Simulation summary

Formula & Space group & Case & Method & Remark & Result \\
\hline
VWIrRh5 & Amm2 & - & r2SCAN & - & volume 13.8 Å³ per atom \\
Al$_{7}$C$_{3}$N$_{3}$(10-11) & #186 & terminated by Al over N & r2SCAN & - & work function 3.80 eV \\
AgNCO & Cmcm & -2% biaxial strain in the (100) plane & LDA & doubtful: it relaxed to a cell whose proportions differ from the given one's by over 8% & energy relative to the unstrained cell 1.533 meV/atom; mean in-plane stress, positive in tension -0.842 GPa \\
Pt$_{3}$Zn & #187 & - & HSE06 & doubtful: it includes the strain energy of another functional's geometry & energy of formation -0.32 eV per atom \\
La$_{4}$NBrCl$_{4}$ & #12 & - & r2SCAN+rVV10 & - & permittivity at 633 nm (ε1) -0.95; permittivity at 633 nm (ε2) 5.1 \\
HoNiGe2 & Cmcm & (001) surface, ending in HoNiGe2 over HoNiGe2 & r2SCAN & - & work function 4.15 eV \\
wurtzite zinc oxide & - & diffusion of the $\mathrm{N_{O}}$-$\mathrm{V_{O}}$ complex, +1 charge state & HSE06 & this method missed its lab check & migration barrier (within the (0 0 1) plane) 1.59 eV \\
AgMg$_{2}$InS$_{4}$ & #121 & Ag vacancy & r2SCAN with HSE06 band edges & further charges may be stable & zero phonon line (electron capture at charge 0) 2.26 eV; relaxation energy (electron capture at charge 0) 0.54 eV; mean phonon energy (electron capture at charge 0) 26 meV; lower bound on the Huang Rhys factor (electron capture at charge 0) 20.4; classical barrier to nonradiative capture (electron capture at charge 0) 1.36 eV; emission peak if radiative (electron capture at charge 0) 1.72 eV \\
B6 Sc2 Zn1 & Pbam & - & r2SCAN & - & energy of formation -0.58 eV per atom \\
ScHf$_{3}$N$_{2}$ & #164 & neutral interstitial O atom, 36-atom simulation cell & PBEsol & - & density of states within about 0.4 eV of the Fermi level 0.632 states/eV per atom \\
zinc titanium nitride (ZnTiN$_{2}$) & #122 & +1.5% isotropic strain within the (001) plane & SG4 & - & calculated smallest direct gap 2.476 eV \\
Sc$_{4}$TaN$_{5}$ & #12 & - & r2SCAN & - & phonon-limited resistivity at 300 K along the best direction in r2SCAN 15.91 μΩ cm; ratio of the highest to the lowest resistivity by direction in r2SCAN 1.32; phonon-limited resistivity at 77 K by Ziman's formula in r2SCAN 2.10 μΩ cm; rise of the phonon-limited resistivity with temperature at 300 K in r2SCAN 0.441 % per K; Drude lifetime of the electrons at 300 K in r2SCAN 10.3 fs; plasma energy in r2SCAN 5.00 eV \\
BaPbTi2O6 & R3m & - & r2SCANh & without LO-TO splitting & top optical phonon 812 cm⁻¹ \\
BaBe$_{2}$P$_{2}$ & #139 & - & r2SCAN+rVV10 & - & energy of formation -0.88 eV per atom \\
Zr$_{3}$NiRhAuAl$_{3}$ & #174 & - & r2SCAN & - & bulk modulus 150 GPa \\
PdGa$_{2}$S$_{4}$ & #12 & - & rVV10 & - & energy of formation -0.60 eV per atom \\